Simulation summary

Sr4Zn [I4/mmm, tetragonal]; r2SCAN; unit cell volume (Z = 2) 446.5 Å³
ordered GaP0.5As0.5 [Cm, monoclinic]; PET-OMat-S (machine-learned potential); cell volume V (16 atoms) 356.4 Å³; volume per atom 22.27 Å³
Sr2SbAs5 [Cm, monoclinic]; HISS; unit cell volume 432.7 Å³; number of formula units Z 2
LaPt2SbAs [P4/nmm]; PET-OMat-S (machine-learned potential); unit cell volume 217.3 Å³; number of formula units Z 2